PET-OMat-S (machine-learned potential) run on fluorite-type SnO2 finished: conventional cell volume (Z = 4) = 136.5 Å³
PBEsol run on Cs2Ga2As2O (space group #12) finished: cell volume (14 atoms) = 361.8 Å³, volume per atom = 25.84 Å³
LDA run on MoRuAl (space group P-6m2) finished: conventional cell volume = 42.17 Å³, number of atoms in the cell = 3
r2SCAN run on HfZr2TaO8 (space group #38) finished: unit cell volume (24 atoms) = 265.2 Å³, volume per atom = 11.05 Å³
MACE-MPA-0 (machine-learned potential) run on CuZn4O5 (space group #160) finished: volume of the conventional unit cell (hexagonal axes, 30 atoms) = 369.7 Å³, volume per atom = 12.32 Å³
WC run on Cu2InScO4 (space group P-3m1) finished: conventional cell volume = 105.8 Å³, number of atoms in the cell = 8
LDA run on rock-salt CaSe (space group Fm-3m) finished: volume of the conventional unit cell = 195.4 Å³, number of atoms in the cell = 8
r2SCAN run on Sr2(BH4)I3 (space group R3m) finished: volume of the unit cell (hexagonal axes) = 779.7 Å³, number of atoms in the cell = 30
r2SCAN+rVV10 run on SrB6O10 (space group Cm) finished: unit cell volume (34 atoms) = 488.9 Å³, volume per atom = 14.38 Å³
PBEsol run on ordered Ga0.2In0.8As (space group #44) finished: cell volume V = 540.3 Å³, number of atoms in the cell = 20
PET-MAD-S 1.6 (machine-learned potential) run on Hg3Zn2S5 (space group #44) finished: unit cell volume = 465.3 Å³, number of formula units Z = 2
r2SCAN run on Cs2HfW3O12 (space group #212) finished: unit cell volume = 1133 Å³, number of formula units Z = 4, volume per atom = 15.74 Å³